DFT results

Compound, Symmetry, Functional, Result
Gd4CoPb8, "Pmm2, No. 25", PBE+U, volume of the conventional unit cell 364.9 Å³; number of formula units Z 1
ordered Ge0.75Sn0.25, "P-4m2, No. 115", PBEsol, volume of the conventional unit cell 102.7 Å³; number of atoms in the cell 4